Computed values

| formula | space group | case | observed | functional | remark | result |
|---|---|---|---|---|---|---|
| FeGe2O4 | Imma | - | - | r²SCAN+U | - | formation energy per atom -1.28 eV atom⁻¹ |
| Al2Ba3Si3 | Cmcm | - | - | DFT-r2SCAN | - | number of electrons in occupied 5p states per Ba atom 5.9; band center ε_5p − E_F of occupied Ba states -14.00 eV; number of electrons in occupied 3p states per Al atom 2.3; band center ε_3p − E_F of occupied Al states -3.73 eV; number of electrons in occupied 3p states per Si atom 3.6; band center ε_3p − E_F of occupied Si states -2.13 eV |
| PbAg2O2 | C2/c | +2.4% biaxial strain in the (010) plane | - | DFT-PBEsol | doubtful | static ε_r 14.3 |
| Pt2SSe2Te | Pm | As substituting for Te (site 2 of 2), 1 in 4 | - | HSE06+D3(BJ) | - | substitution energy E_sub 0.12 eV |
| Au2Ho5Sb | I4/mcm | - | - | DFT-r2SCAN | - | unscreened Drude ħω_p 2.29 eV; minimum unscreened plasma energy over polarizations 2.08 eV; position of the lowest plasmon resonance 13.68 eV; plasmonic FOM (−Re ε/Im ε) at 633 nm 0.26; solar absorptance α_s (opaque) 46 %; daylight transmittance of a 10 nm film 37 % |
| BeHgTe2 | I-42d | (110) face, outermost layer Te, subsurface HgBe | - | r²SCAN+rVV10 | - | calculated E_gap at the surface 1.45 eV |
| wurtzite CdS | P63mc | -0.5% uniaxial strain along [1-100] | unstrained CdS (wurtzite, P63mc): hole mass 0.8 m_e | mBEEF | - | orientationally averaged effective hole mass (harmonic average) 0.477 m0; energy difference ΔE with respect to the unstrained lattice 0.115 meV per atom; axial stress under uniaxial loading (tensile positive) -0.234 GPa |
| Sc4GePSe2 | P2/m | - | - | DFT-r2SCAN | - | electronic DOS at the Fermi energy 0.25 per eV per atom |
| Ni4CoMn | Pmmm | - | - | DFT-r2SCAN | - | logarithmic derivative of the magnetic moment with respect to volume 0.71; bulk modulus 188 GPa |
| Zn4CdMgTe6 | P3m1 | - | - | DFT-PBEsol | - | atomic volume 29.8 Å³ per atom |
| MoGeSi | F222 | - | - | SevenNet-l3i5 (machine-learned potential) | without LO-TO splitting | highest phonon wavenumber at q = 0 (without LO–TO splitting) 324 cm-1 |
| Mg2Si5N8 | Cc | - | - | r²SCAN+rVV10 | - | mass density 2.99 g/cm³; energy relative to competing phases 62 meV per atom; cohesive energy E_c 5.73 eV atom⁻¹ |